DFT results

compound	space group	method	result
trigonal Ni$_2$CuAl$_3$	P3m1	HSE03	volume of the unit cell 78.07 Å³; number of atoms in the cell 6
rhombohedral Cs$_4$HgAs$_2$	R$\bar{3}$m	r2SCAN+rVV10	volume of the conventional unit cell (hexagonal axes) 972.5 Å³; number of atoms in the cell 21
KClF	I4/mmm	DFT-HSE06	unit cell volume (12 atoms) 274.6 Å³; volume per atom 22.88 Å³
orthorhombic CeRhAs	Pnma	PBE+D3	unit cell volume (12 atoms) 228.1 Å³
L10 CoPt	-	MEAM (force field)	volume of the conventional unit cell (Z = 1) 27.01 Å³
monoclinic Co$_4$Al$_4$SiGe	C2/m	PET-OMat-S (machine-learned potential)	cell volume 265.9 Å³; number of formula units Z 2
monoclinic VSn$_3$SSe$_7$	Cm	rVV10	cell volume 608.7 Å³; number of atoms in the cell 24; volume per atom 25.36 Å³
cubic CaTiO3	Pm-3m	DFT-r2SCAN	unit-cell volume (5 atoms) 57.43 Å³
SbTaO4	I-4m2	DFT-PBEsol	volume of the unit cell (12 atoms) 179.3 Å³; volume per atom 14.94 Å³
orthorhombic Y$_4$Pt$_3$Ga	Pmm2	DFT-r2SCAN	unit cell volume 179.8 Å³; number of formula units Z 1
tetragonal Hf$_2$NbGe$_2$	P4/mbm	DFT-r2SCAN	unit cell volume 180.0 Å³; number of formula units Z 2
tetragonal RhNi$_3$Pd$_2$	P4/mmm	MACE-MPA-0 (machine-learned potential)	cell volume (6 atoms) 78.49 Å³
cubic ZnHg$_3$S$_4$	P$\bar{4}$3m	DFT-r2SCAN	cell volume V 194.5 Å³; number of formula units Z 1; volume per atom 24.32 Å³
triclinic Pb$_2$MnNbO$_6$	P1	PBE+U	unit cell volume (10 atoms) 134.5 Å³
Hf8C5	R-3m	DFT-r2SCAN	volume of the unit cell (hexagonal axes) 594.4 Å³; number of formula units Z 3
TaMn2Ge	Fm-3m	CHGNet 0.3.0 (machine-learned potential)	unit-cell volume (16 atoms) 212.0 Å³; volume per atom 13.25 Å³
Pd3Zn	P-6m2	HSE12s	volume of the conventional unit cell (4 atoms) 59.02 Å³; volume per atom 14.75 Å³
hexagonal AlP	P$\bar{6}$m2	DFT (LDA)	unit cell volume (Z = 2) 78.03 Å³
Ta5As4	I4/m	PET-OMAD-S (machine-learned potential)	unit cell volume (Z = 2) 326.0 Å³; volume per atom 18.11 Å³
body-centered cubic Nb	-	DFT (LDA)	volume of the conventional unit cell 34.46 Å³; number of atoms in the cell 2
hexagonal CsTc$_3$Sb$_5$	P6/mmm	DFT-r2SCAN	unit cell volume 266.2 Å³; number of atoms in the cell 9
cubic SnWO$_4$	-	DFT-r2SCAN	unit cell volume (24 atoms) 399.6 Å³
orthorhombic OsP$_4$	C222$_1$	BLYP	conventional cell volume 339.6 Å³; number of atoms in the cell 20
hexagonal HfZr$_5$O$_6$	P$\bar{6}$2m	DFT-r2SCAN	volume of the unit cell (12 atoms) 153.9 Å³
orthorhombic Ni$_2$AlB$_2$	Cmmm	MACE-MPA-0 (machine-learned potential)	unit cell volume (10 atoms) 92.72 Å³
rhombohedral BaFeO$_3$	R3m	r2SCAN+U	volume of the conventional unit cell (hexagonal axes, 60 atoms) 790.8 Å³
ScIn2GaN4	R3m	DFT-PBEsol	conventional cell volume (hexagonal axes) 273.1 Å³; number of formula units Z 3
hexagonal La$_3$Ni$_2$In$_3$	P$\bar{6}$2m	DFT-r2SCAN	unit-cell volume (8 atoms) 200.6 Å³
monoclinic As$_2$Te$_5$	C2/m	r2SCAN+D3(BJ)	conventional cell volume (14 atoms) 441.4 Å³
MgGe3Se4	R3	B3LYP	volume of the unit cell (hexagonal axes) 656.4 Å³; number of formula units Z 3
CsCuF4	P4/mmm	DFT-r2SCAN	conventional cell volume 94.56 Å³; number of formula units Z 1; volume per atom 15.76 Å³
Al2AsSb	P3m1	DFT-PBEsol	unit cell volume 103.7 Å³; number of formula units Z 1